Simulation summary

We ran DFT-PBE on WC-type ZrS and found that its unit-cell volume (2 atoms) is 35.76 Å³.

When TiSi2C3 [I-4m2] is calculated with PET-OMat-S (machine-learned potential), the unit-cell volume is 137.3 Å³ and the number of atoms in the cell is 12.

We ran vdW-DF-C09 on rhombohedral BN and found that its cell volume (hexagonal axes) is 50.66 Å³ and its number of formula units Z is 3.

We ran optB88-vdW on VNbO₅ [P4/nmm, No. 129] and found that its unit cell volume (14 atoms) is 187.3 Å³.

When Zr₃TiV₂Ge₄ [Amm2, No. 38] is calculated with r²SCAN+rVV10, the unit cell volume is 340.0 Å³ and the number of formula units Z is 2.

We ran DFT-HSE06 on FrK₂NbO₄ [I4̄2m, No. 121] and found that its volume of the conventional unit cell (Z = 2) is 357.0 Å³.

We ran PET-MAD-S 1.6 (machine-learned potential) on Cs₂SeBr₆ [Fm3̄m, No. 225] and found that its conventional cell volume is 1289 Å³ and its number of formula units Z is 4.

We ran DFT (LDA) on CsBi₃Se₅ [Pnma, No. 62] and found that its unit cell volume (Z = 4) is 1106 Å³ and its volume per atom is 30.73 Å³.

When ordered CaZn₀.₅Cd₀.₅As₀.₅P₀.₅ [Pm, No. 6] is calculated with DFT-r2SCAN, the cell volume V is 282.9 Å³ and the number of atoms in the cell is 12.

When BiSb3S3Te3 [Cm] is calculated with PET-OMat-S+D3(BJ) (machine-learned potential), the unit cell volume is 560.6 Å³ and the number of formula units Z is 2.

We ran DFT-r2SCAN on dmitryivanovite (CaAl₂O₄) and found that its conventional cell volume (56 atoms) is 698.9 Å³ and its volume per atom is 12.48 Å³.

When ZnBi2O6 [P42/mnm] is calculated with DFT-PBE, the unit cell volume (Z = 2) is 242.4 Å³.